[DFT-PBE] rhombohedral Al2CS in R3m, no. 160: unit cell volume (hexagonal axes, Z = 3) = 188.5 Å³
[PET-OMat-S (machine-learned potential)] trigonal Fe3Co10Mn in P3m1, no. 156: unit cell volume = 150.3 Å³, number of atoms in the cell = 14
[DFT-PBEsol] Na3Li3Cl4I2 in P2/m: unit cell volume = 268.4 Å³, number of formula units Z = 1
[vdW-DF-cx] 2H-AgGaO2: unit cell volume (8 atoms) = 97.94 Å³
[DFT-PBE] tetragonal Tl2In2IClBr2 in P4mm, no. 99: unit cell volume = 280.6 Å³, number of formula units Z = 1
[DFT-PBE] cubic AgNi2Al in F-43m, no. 216: unit cell volume = 213.0 Å³, number of atoms in the cell = 16
[DFT-HSE06] GeSi6C in P3m1: unit cell volume (Z = 1) = 143.2 Å³
[r²SCAN+rVV10] rhombohedral Cs2HgS in R3m, no. 160: unit cell volume (hexagonal axes, 12 atoms) = 558.1 Å³
[SevenNet-l3i5 (machine-learned potential)] Ta2NbCN2 in Cm: unit cell volume (Z = 4) = 286.0 Å³, volume per atom = 11.92 Å³
[r²SCAN-L] CaTiPt2Al in I-4m2: unit cell volume = 193.8 Å³, number of atoms in the cell = 10
[rVV10] monoclinic Li2Ga2S3Se in C2, no. 5: unit cell volume = 338.9 Å³, number of formula units Z = 2
[r²SCAN+U] tetragonal CuMg4O5 in I4/m, no. 87: unit cell volume = 749.6 Å³, number of atoms in the cell = 80, volume per atom = 9.370 Å³
[PET-OMat-S (machine-learned potential)] tetragonal CaPdZnGa2 in I-4m2, no. 119: unit cell volume = 195.5 Å³, number of formula units Z = 2
[DFT-PBEsol] B2 CuZr: unit cell volume (2 atoms) = 33.59 Å³, volume per atom = 16.80 Å³
[DFT-PBEsol] tetragonal Tl2SeCl2Br4 in I4/m, no. 87: unit cell volume (Z = 2) = 511.4 Å³
[DFT-PBE] orthorhombic CrTiZrN3 in Imm2, no. 44: unit cell volume (12 atoms) = 123.7 Å³